Simulation summary

We ran a learned potential, harmonic, on a structure that the potential relaxed and DFT didn't on Ruddlesden-Popper distrontium titanate (Sr2TiO4) [I4/mmm] and found that its first phononic band gap edge ratio from a machine-learned interatomic potential (upper/lower, 1 when there is no gap) is 1, its zero-point energy from a machine-learned potential is 57.1 meV/atom and its MLIP vibrational entropy S_vib at 298 K is 156.1 J/(mol K). As measured, it has a standard entropy of 38 cal/(mol K) (298.16 K, low-temperature calorimetry).
We ran r²SCAN on Nb2B [I4/mcm] and found that its energy above the convex hull is 91 meV/atom, its atomisation energy per atom is 6.85 eV atom⁻¹, its Fermi-level density of states is 0.54 per eV per atom, its bare Sommerfeld coefficient is 3.84 mJ/(mol K²) and its crystal density is 7.92 g/cm3.
We ran r²SCAN on Al9Au2Ca3 [Immm] and found that its energy above the convex hull is 66 meV/atom, its atomisation energy per atom is 3.65 eV atom⁻¹, its Fermi-level density of states is 0.34 per eV per atom, its bare Sommerfeld coefficient is 11.2 mJ/(mol K²), its crystal density is 4.52 g/cm3 and its SOC-corrected formation energy is -0.416 eV atom⁻¹.
We ran r²SCAN on YAg3Ti4O12 [Im-3] and found that its constant-volume heat capacity (Cv, 50 K) is 78 J/(mol K), its constant-volume heat capacity (Cv, 100 K) is 188 J/(mol K), its constant-volume heat capacity (Cv, 200 K) is 336 J/(mol K), its constant-volume heat capacity (Cv, 298 K) is 406 J/(mol K), its constant-volume heat capacity (Cv, 600 K) is 472 J/(mol K) and its constant-volume heat capacity (Cv, 1000 K) is 488 J/(mol K).
We ran PBEsol+DMFT on ordered FeCoSi0.5Ge0.5 [Pmn2_1] and found that its Sommerfeld coefficient γ is 59.55 mJ/(mol K²).
We ran r²SCAN on HfSb [P213] and found that its energy above the convex hull is 12 meV/atom, its atomisation energy per atom is 5.07 eV atom⁻¹, its Fermi-level density of states is 0.40 per eV per atom, its bare Sommerfeld coefficient is 1.86 mJ/(mol K²), its crystal density is 11.29 g/cm3 and its SOC-corrected formation energy is -0.614 eV atom⁻¹.
We ran r²SCAN on Ga3IrMg [P2_1/m] and found that its energy above the convex hull is 107 meV/atom, its atomisation energy per atom is 3.80 eV atom⁻¹, its Fermi-level density of states is 0.26 per eV per atom, its bare Sommerfeld coefficient is 3.10 mJ/(mol K²), its crystal density is 8.38 g/cm3 and its SOC-corrected formation energy is -0.325 eV atom⁻¹.
When PdNi3TiZr2As4 [Pm] is calculated with r²SCAN, the energy above the convex hull is 36 meV/atom, the atomisation energy per atom is 4.97 eV atom⁻¹, the Fermi-level density of states is 0.16 per eV per atom, the bare Sommerfeld coefficient is 4.3 mJ/(mol K²) and the crystal density is 7.66 g/cm3.